First-principles data

Within r2SCAN meta-GGA, BaGeN (#12) is found to have a Ba-site Vzz of -7.82 ×10²¹ V/m², an EFG asymmetry (Ba) of 0.35, a Ba quadrupolar coupling constant CQ (absolute value) of 44.6 MHz, a highest Ba NQR frequency of 22.7 MHz, a Ge-site Vzz of -8.09 ×10²¹ V/m² and an EFG asymmetry (Ge) of 0.16.
yttrium magnesium nickel germanide (Y2MgNi3Ge4) (#115) was studied in r2SCAN meta-GGA, where its mean atomic volume equals 16.8 A^3/atom.
Ir2O3 (R-3c) was studied in r2SCAN meta-GGA, where its E_form equals -0.48 eV atom⁻¹.
Within HSE06 hybrid DFT, cesium praseodymium neptunium selenide (Cs2Pr2NpSe6) (#12) (remark: 4f levels left out) is found to have a calculated minimum vertical gap between the valence and conduction bands of 2.44 eV.
Within TASK, HgCu2SiS4 (#121) is found to have a hole eff. mass (directional harmonic avg.) of 0.663 m_0.
Within r2SCAN+rVV10, NpK2GeSe4 (#10) is found to have a conduction-band effective mass of 10.00 m_0.
Within r2SCAN meta-GGA, VFeZn2 (I4/mmm) is found to have a net magnetic moment μ of 0.24 μB per atom.
lanthanum magnesium indium germanide (LaMgInGe2) (#156) was studied in r2SCAN meta-GGA, where its bulk modulus B0 equals 62 GPa.
Within r2SCAN meta-GGA, intermetallic Sc3MgNi8 (#160) is found to have a Mg-site Vzz of 0.06 ×10²¹ V/m², an EFG asymmetry (Mg) of 0.00, a Mg quadrupolar coupling constant CQ (absolute value) of 0.300 MHz and a highest Mg NQR frequency of 0.090 MHz.
Within DFT (PBEsol), Zn2SSe (#31) is found to have a mean atomic volume of 20.7 A^3/atom.
Within OFR2, Lu3C2 (P-3m1) is found to have a density of states within about 0.2 eV of the Fermi energy of 0.550 states/eV per atom.
Within r2SCAN meta-GGA, sodium technetium rhodium phosphide (NaTcRhP2) (#119) is found to have a mean atomic volume of 15.7 A^3/atom.
aluminum tin selenide (Al4SnSe7) (#7) was studied in r2SCAN+rVV10, where its valence-band separation Ev1 − Ev2 equals 0.00 eV.
Within r2SCAN meta-GGA, the (11-22) surface of BaAg2O2 (P-3m1) is found to have a surface formation energy of 0.26 J/m².
Within r2SCAN meta-GGA, intermetallic HfZr3 (#194) is found to have a bulk modulus B0 of 99 GPa.
Within r2SCAN meta-GGA, intermetallic Zr3NbPd12 (#123) is found to have a net magnetic moment μ of 0.08 μB per atom.